DFT results

With r2SCANh, we obtain for SrGa2O4 (P21/c, #14) a unit-cell volume of 799.1 Å³ and a number of formula units Z of 8.
With PET-MAD-S 1.6 (machine-learned potential), we obtain for Na2MgCl4 (Pbam, #55) a cell volume V of 311.3 Å³ and a number of formula units Z of 2.
Calculations on CdZrO3 (R3c, #161) with r2SCAN yield a cell volume (hexagonal axes) of 389.7 Å³, a number of formula units Z of 6 and a volume per atom of 12.99 Å³.
With PBEsol, we obtain for ZrNiSi (I4/mmm) a cell volume (12 atoms) of 177.7 Å³.
With rev-vdW-DF2, we obtain for Pb4Bi4Se5Te5 (Pm, #6) a unit cell volume of 571.8 Å³ and a number of formula units Z of 1.
Calculations on BaAgCu (P-6m2) with HSE06 yield a unit cell volume of 85.25 Å³, a number of formula units Z of 1 and a volume per atom of 28.42 Å³.
With HSE06, we obtain for Ta6MoW3 (Amm2, #38) a unit cell volume of 339.4 Å³ and a number of formula units Z of 2.
Calculations on Hf4InGa (C2/m, #12) with PBEsol yield a conventional cell volume of 241.7 Å³ and a number of formula units Z of 2.
Calculations on Cr3C2 (Pnma) with r2SCANh yield a cell volume V of 183.2 Å³, a number of formula units Z of 4 and a volume per atom of 9.160 Å³.
Calculations on Pt3Se4Te2 (Cm, #8) with r2SCAN+D3(BJ)-ATM yield a volume of the unit cell of 402.1 Å³ and a number of formula units Z of 2.
Calculations on Sr3Ga3Si2SbO14 (P321, #150) with PBEsol yield a conventional cell volume of 301.9 Å³, a number of atoms in the cell of 23 and a volume per atom of 13.13 Å³.
With LAK, we obtain for NaP (P212121, #19) a volume of the unit cell of 334.9 Å³ and a number of atoms in the cell of 16.
With optB86b-vdW, we obtain for IrRu4Ag (P3m1, #156) a volume of the unit cell (Z = 1) of 85.54 Å³.
With r2SCAN+rVV10, we obtain for PtSnTe (P213, #198) a cell volume V (Z = 4) of 276.6 Å³.
With r2SCAN, we obtain for Sc4CoRh3 (Pmmm) a conventional cell volume (8 atoms) of 130.7 Å³.
Calculations on Na4Ag3AuTe2Se2 (Fmm2, #42) with PET-MAD-S 1.6 (machine-learned potential) yield a unit cell volume of 1139 Å³ and a number of atoms in the cell of 48.